First-principles data

Ni2Sn (space group P63/mmc)
functional: r2SCAN
unit cell volume (Z = 2): 81.71 Å³

tetragonal Rh$_{3}$P$_{2}$ (space group #115)
functional: HSE06
cell volume V: 67.98 Å³
number of atoms in the cell: 5

Ca5SSe4 (space group Immm)
functional: PBEsol
cell volume V (20 atoms): 493.4 Å³

CoCu (space group P-6m2)
functional: SevenNet-l3i5 (machine-learned potential)
volume of the unit cell: 22.85 Å³
number of formula units Z: 1
volume per atom: 11.43 Å³

monoclinic Sr$_{2}$ZrHfO$_{6}$ (space group #12)
functional: SevenNet-0 (machine-learned potential)
volume of the conventional unit cell (20 atoms): 283.0 Å³

rhombohedral SrCaNI (space group #166)
functional: PBEsol
volume of the conventional unit cell (hexagonal axes, Z = 6): 575.3 Å³

CuO (space group P42/mmc)
functional: LDA
volume of the unit cell: 41.99 Å³
number of formula units Z: 2

orthorhombic ReNi$_{2}$ (space group #71)
functional: r2SCAN
unit cell volume: 70.50 Å³
number of atoms in the cell: 6

tetragonal Ta$_{8}$GaP$_{3}$ (space group #89)
functional: PBEsol
cell volume: 186.6 Å³
number of formula units Z: 1

tetragonal Fe$_{2}$PtPd (space group #123)
functional: PBEsol
unit cell volume: 106.4 Å³
number of formula units Z: 2

triclinic KNb$_{13}$O$_{33}$ (space group #1)
functional: r2SCAN
unit cell volume: 668.3 Å³
number of formula units Z: 1

cubic Cu$_{2}$PdSn (space group #225)
functional: LDA
volume of the unit cell: 225.6 Å³
number of atoms in the cell: 16

orthorhombic Na$_{2}$Ge$_{2}$Se$_{5}$ (space group #63)
functional: r2SCAN+rVV10
volume of the unit cell (Z = 8): 1961 Å³
volume per atom: 27.24 Å³

Ca3PbAg4Bi4 (space group Cm)
functional: MACE-MPA-0 (machine-learned potential)
cell volume (24 atoms): 660.8 Å³

monoclinic CuSi$_{2}$P$_{3}$ (space group #9)
functional: r2SCAN
cell volume V: 427.9 Å³
number of atoms in the cell: 24
volume per atom: 17.83 Å³

α-quartz-type carbon dioxide
functional: LDA
conventional cell volume (Z = 3): 62.85 Å³